Computed values

1. UGeTe4 (space group #36): r²SCAN+rVV10 energy above hull 31 meV/atom, cohesive energy 3.88 eV/atom, density 7.03 g/cm³, formation energy with spin-orbit coupling -0.521 eV/atom
2. AlGa2Sc6 (space group #189): r2SCAN meta-GGA states at the Fermi level 0.51 per eV per atom
3. SnMnO4 (space group #65): r²SCAN+U mean on site force constant (Mn) 405 N/m, mean on site force constant (Sn) 436 N/m, mean on site force constant (O) 246 N/m
4. Si (110)/La2Zr2O7 (110) interface: r²SCAN+rVV10 work of separation 1.36 J/m², shortest distance across 1.72 Å, interface dipole 2.17 eV